Simulation summary

| Formula | Symmetry | Method | Result |
|---|---|---|---|
| FrTiBr3 | C2/m | r²SCAN+U+rVV10 shifted to the HSE06 gap | calculated blueshift of the absorption onset from the bandgap 0.30 eV; direct optical absorption onset E_onset at 10 μm⁻¹ 2.69 eV; direct contribution to the absorption coefficient at 589 nm 0.00 per μm; maximum theoretical PV efficiency for a 0.5-micrometer-thick absorber (direct absorption only) 9.2 % |
| KCo(CO3)(PO4) | P-1 | r²SCAN+U shifted to the HSE06 gap | calculated blueshift of the absorption onset from the bandgap 0.09 eV; direct optical absorption onset E_onset at 10 μm⁻¹ 2.69 eV; direct contribution to the absorption coefficient at 589 nm 0.00 per μm; maximum theoretical PV efficiency for a 0.5-micrometer-thick absorber (direct absorption only) 11.0 % |
| Ca3LaCr2Ti2O12 | P1 | r²SCAN+U shifted to the HSE06 gap | calculated blueshift of the absorption onset from the bandgap 0.02 eV; direct optical absorption onset E_onset at 10 μm⁻¹ 1.49 eV; maximum theoretical PV efficiency for a 0.5-micrometer-thick absorber (direct absorption only) 24.4 % |
| Mn3Fe2Sb(PO4)6 | P1 | r²SCAN+U shifted to the HSE06 gap | calculated blueshift of the absorption onset from the bandgap 0.63 eV; direct optical absorption onset E_onset at 10 μm⁻¹ 4.50 eV; direct contribution to the absorption coefficient at 589 nm 0.21 per μm; maximum theoretical PV efficiency for a 0.5-micrometer-thick absorber (direct absorption only) 12.0 % |
| Li4US5 | I4/m | r²SCAN shifted to the HSE06 gap | calculated blueshift of the absorption onset from the bandgap 0.01 eV; direct optical absorption onset E_onset at 10 μm⁻¹ 2.17 eV; direct contribution to the absorption coefficient at 589 nm 2.7 per μm; maximum theoretical PV efficiency for a 0.5-micrometer-thick absorber (direct absorption only) 20.9 % |
| gallium monotelluride | R-3m | r²SCAN+rVV10 shifted to the HSE06 gap | calculated blueshift of the absorption onset from the bandgap 0.96 eV; direct optical absorption onset E_onset at 10 μm⁻¹ 2.60 eV; direct contribution to the absorption coefficient at 589 nm 1.4 per μm; maximum theoretical PV efficiency for a 0.5-micrometer-thick absorber (direct absorption only) 11.6 % |
| TcOF2 | Pnna | r²SCAN shifted to the HSE06 gap | calculated blueshift of the absorption onset from the bandgap 0.16 eV; direct optical absorption onset E_onset at 10 μm⁻¹ 3.29 eV; direct contribution to the absorption coefficient at 589 nm 0.00 per μm; maximum theoretical PV efficiency for a 0.5-micrometer-thick absorber (direct absorption only) 8.6 % |
| Ce4NpO10 | I4/mmm | r²SCAN shifted to the HSE06 gap | calculated blueshift of the absorption onset from the bandgap 0.08 eV; direct optical absorption onset E_onset at 10 μm⁻¹ 2.48 eV; direct contribution to the absorption coefficient at 589 nm 2.1 per μm; maximum theoretical PV efficiency for a 0.5-micrometer-thick absorber (direct absorption only) 19.8 % |
| ordered Ca3As1.5P0.5 | P21/c | r²SCAN+rVV10 shifted to the HSE06 gap | calculated blueshift of the absorption onset from the bandgap 0.20 eV; direct optical absorption onset E_onset at 10 μm⁻¹ 2.33 eV; direct contribution to the absorption coefficient at 589 nm 2.5 per μm; maximum theoretical PV efficiency for a 0.5-micrometer-thick absorber (direct absorption only) 22.7 % |
| K2HgF6 | P-3m1 | r²SCAN shifted to the HSE06 gap | calculated blueshift of the absorption onset from the bandgap 0.09 eV; direct optical absorption onset E_onset at 10 μm⁻¹ 2.64 eV; direct contribution to the absorption coefficient at 589 nm 0.00 per μm; maximum theoretical PV efficiency for a 0.5-micrometer-thick absorber (direct absorption only) 10.4 % |
| K2PdBrCl3 | Amm2 | r²SCAN+rVV10 shifted to the HSE06 gap | calculated blueshift of the absorption onset from the bandgap 1.09 eV; direct optical absorption onset E_onset at 10 μm⁻¹ 4.29 eV; direct contribution to the absorption coefficient at 589 nm 0.00 per μm; maximum theoretical PV efficiency for a 0.5-micrometer-thick absorber (direct absorption only) 1.0 % |
| NaTaS3 | C2/c | r²SCAN shifted to the HSE06 gap | calculated blueshift of the absorption onset from the bandgap 0.01 eV; direct optical absorption onset E_onset at 10 μm⁻¹ 2.31 eV; direct contribution to the absorption coefficient at 589 nm 0.00 per μm; maximum theoretical PV efficiency for a 0.5-micrometer-thick absorber (direct absorption only) 17.4 % |